rhombohedral AsAu3S3 in R3c, temperature: 600, bands: hse06, carriers: electrons, doping: 19 / strained cells' levels (r2SCAN, without spin-orbit coupling) / CBM deformation potential E_def 0.7 eV
tetragonal HgLi2SiTe4 in I-42m, temperature: 600, bands: hse06, carriers: electrons, doping: 19 / strained cells' levels (r2SCAN, without spin-orbit coupling) / CBM deformation potential E_def 3.1 eV